DFT results

According to r2SCAN+U, Sr2CoWO6 (P21/c, #14) has a phonon free energy at 50 K of 59 meV per atom, a phonon free energy at 100 K of 57 meV per atom, a phonon free energy at 200 K of 45 meV per atom, a phonon free energy at 298 K of 25 meV per atom, a phonon free energy at 600 K of -73 meV per atom and a phonon free energy at 1000 K of -259 meV per atom.